With r2SCAN+U, we obtain for FeHf(SO4)3 (space group Cc, #9) (remark: has imaginary modes; without LO-TO splitting) a highest-frequency Γ mode without LO–TO splitting of 1359 cm^-1. With optPBE-vdW, we obtain for TeICl (space group P1) (remark: without LO-TO splitting) a highest-frequency Γ mode without LO–TO splitting of 311 cm^-1. With PBEsol, we obtain for In2GaAlO6 (space group P-6m2) (at 10 GPa) (remark: without LO-TO splitting) a highest-frequency Γ mode without LO–TO splitting of 773 cm^-1. Calculations on Ca3CuSn2 (space group P4/mmm, #123) with SevenNet-l3i5 (machine-learned potential) (remark: without LO-TO splitting) yield a highest-frequency Γ mode without LO–TO splitting of 160 cm^-1. Calculations on NbAu3 (space group P4/mmm) with PET-MAD-S 1.6 (machine-learned potential) (remark: without LO-TO splitting) yield a highest-frequency Γ mode without LO–TO splitting of 190 cm^-1. With HSE06, we obtain for Heusler HfPd2Sn (ε_biax = +0.8% in the (001) plane) (remark: without LO-TO splitting) a highest-frequency Γ mode without LO–TO splitting of 149 cm^-1. Calculations on YPd2Sn (space group Fm-3m, #225) with PBEsol (remark: without LO-TO splitting) yield a highest-frequency Γ mode without LO–TO splitting of 174 cm^-1. Calculations on IrGe2 (space group Fm-3m, #225) with BLYP (remark: without LO-TO splitting) yield a highest-frequency Γ mode without LO–TO splitting of 153 cm^-1. Calculations on Be2Mg2Se3S (space group Cm, #8) with PET-MAD-S 1.6+D3(BJ) (machine-learned potential) (remark: without LO-TO splitting) yield a highest-frequency Γ mode without LO–TO splitting of 529 cm^-1. With r2SCAN, we obtain for NiCu3Ag2 (space group P-3m1, #164) (remark: without LO-TO splitting) a highest-frequency Γ mode without LO–TO splitting of 269 cm^-1. Calculations on LiYCl4 (space group C2/m, #12) (uniaxial [010] strain of +1%) with PET-OMat-S+D3(BJ) (machine-learned potential) (remark: without LO-TO splitting) yield a highest-frequency Γ mode without LO–TO splitting of 308 cm^-1. With MACE-MPA-0 (machine-learned potential), we obtain for CaInO2Br (space group C2/m, #12) (remark: without LO-TO splitting) a highest-frequency Γ mode without LO–TO splitting of 528 cm^-1. With rVV10, we obtain for Al2Si (space group P-3m1, #164) (remark: without LO-TO splitting) a highest-frequency Γ mode without LO–TO splitting of 294 cm^-1. With SevenNet-0 (machine-learned potential), we obtain for NiPt (space group Pm-3m, #221) (remark: without LO-TO splitting) a highest-frequency Γ mode without LO–TO splitting of 177 cm^-1. Calculations on NaAgF4 (space group I4/mcm) with r2SCAN (remark: without LO-TO splitting) yield a highest-frequency Γ mode without LO–TO splitting of 578 cm^-1. Calculations on ZnAlCrO4 (space group Imma, #74) with r2SCAN+U (remark: without LO-TO splitting) yield a highest-frequency Γ mode without LO–TO splitting of 728 cm^-1. With r2SCAN, we obtain for CsRbIn2Br6 (space group Cm, #8) (remark: without LO-TO splitting) a highest-frequency Γ mode without LO–TO splitting of 230 cm^-1. With r2SCAN, we obtain for Rh2S3 (space group R-3c, #167) (remark: without LO-TO splitting) a highest-frequency Γ mode without LO–TO splitting of 425 cm^-1. Calculations on Mg4MnSe5 (space group Cm) with r2SCAN+rVV10 (remark: without LO-TO splitting) yield a highest-frequency Γ mode without LO–TO splitting of 318 cm^-1. With PBEsol, we obtain for Sr2NbO4 (space group I4/mmm, #139) (at 5 GPa) (remark: without LO-TO splitting) a highest-frequency Γ mode without LO–TO splitting of 684 cm^-1. With SevenNet-l3i5 (machine-learned potential), we obtain for BaYZn2Ga2 (space group P-3m1, #164) (remark: without LO-TO splitting) a highest-frequency Γ mode without LO–TO splitting of 166 cm^-1. With PET-OMat-S (machine-learned potential), we obtain for Y2Ru3Ag (space group R-3m) (remark: without LO-TO splitting) a highest-frequency Γ mode without LO–TO splitting of 256 cm^-1. Calculations on Ag4Au2TaNbS8 (space group P-4m2) (-3% biaxial strain in the (001) plane, other dimensions held) with HSE06 (remark: without LO-TO splitting) yield a highest-frequency Γ mode without LO–TO splitting of 403 cm^-1. With PET-OMat-S (machine-learned potential), we obtain for SrAg4Sb2 (space group R-3m, #166) (remark: without LO-TO splitting) a highest-frequency Γ mode without LO–TO splitting of 134 cm^-1.